Calculated properties

At the HSE06+D3 level, Cs6Sb2Se7 (P21) shows a calculated direct gap Eg^dir of 2.27 eV, a calculated band gap in the presence of spin-orbit coupling of 2.18 eV, a D_calc of 4.43 g/cm^3 and an E_compound − E_competing phases of 19 meV atom⁻¹.